DFT results

CuAu-ordered CuAlSe2
functional: LAK
remark: doubtful: it includes the strain energy of another functional's geometry
formation energy: -0.7 eV/atom

ZrIrSn (P-62c)
functional: PBEsol
formation energy: -0.8 eV/atom

TaIrGe (F-43m)
functional: RPA@r2SCAN
formation energy: -0.6 eV/atom

WSiO4 (Pmmm), ordered Pmm2 structure with 50% unlike-atom pairs
functional: PBEsol
formation energy: -2.2 eV/atom

PdTa2O7 (C2221)
functional: r2SCAN+rVV10
formation energy: -2.3 eV/atom

MnCu4ZnIn2 (P4/mmm)
functional: r²SCAN
remark: doubtful: it includes the strain energy of another functional's geometry
formation energy: 0.0 eV/atom

SnSi9 (Imm2)
functional: SCAN
remark: doubtful: it includes the strain energy of another functional's geometry
formation energy: 0.1 eV/atom

V7Pd (I4/mmm)
functional: r²SCAN
formation energy: -0.1 eV/atom

Bi2YS4I (C2/m)
functional: BLYP
remark: doubtful: it includes the strain energy of another functional's geometry
formation energy: -0.9 eV/atom

Cu2AsF (P21)
functional: r2SCAN+rVV10
formation energy: -0.7 eV/atom

Sc3CoCu2Al3 (P-62m)
functional: MS-B86bl
formation energy: -0.5 eV/atom

LaNbNi10 (Pmmm)
functional: r²SCAN
formation energy: -0.1 eV/atom

YScTa2Ge2 (P4mm)
functional: r²SCAN
formation energy: -0.7 eV/atom

Chevrel-phase AgMo6Se8
functional: r²SCAN
formation energy: -0.6 eV/atom

KAgPCl6 (C2)
functional: r²SCAN
formation energy: -0.9 eV/atom

IrSF (P3m1), sheet, 1 layer
functional: rVV10
formation energy: -0.8 eV/atom

Na15Ba12RhAs16 (P1)
functional: r2SCAN+rVV10
formation energy: -0.9 eV/atom

CaGa2Se4 (P-42m)
functional: PET-OMAD-S+D3(BJ) (machine-learned potential)
formation energy: -0.8 eV/atom

Cu4Au4Zn3 (Immm)
functional: r²SCAN
formation energy: -0.1 eV/atom

Fe2InGa3Se8 (C2)
functional: r²SCAN
remark: doubtful: it includes the strain energy of another functional's geometry
formation energy: -0.6 eV/atom

Ga2TeSe (P-6m2)
functional: PET-OMAD-S+D3(BJ) (machine-learned potential)
formation energy: -0.4 eV/atom

LaPdCd (P-62m)
functional: r²SCAN
formation energy: -0.7 eV/atom

Li2BaGaAlO2N2 (P2/m)
functional: LDA
formation energy: -1.8 eV/atom

C24H24N6O8S2Zn (P-1)
functional: r2SCAN+rVV10
formation energy: -0.3 eV/atom

LaPS4 (P21/m)
functional: r2SCAN+rVV10
formation energy: -1.3 eV/atom

LiTcO4 (P-1)
functional: r²SCAN
formation energy: -1.8 eV/atom

ErWC2 (Pnma)
functional: r²SCAN
formation energy: -0.4 eV/atom

NaCa3AlAs2Se2 (C2/c)
functional: r2SCAN+rVV10
formation energy: -1.5 eV/atom

W2IrRh (I4/mmm)
functional: r²SCAN
formation energy: -0.2 eV/atom

Ta3GaSi (Pmc21)
functional: r²SCAN
formation energy: -0.5 eV/atom

CuAu-ordered Ga2AsP (P-4m2)
functional: r²SCAN
formation energy: -0.5 eV/atom

Cu2ZnGeTe4 (I-42m)
functional: r²SCAN
formation energy: -0.2 eV/atom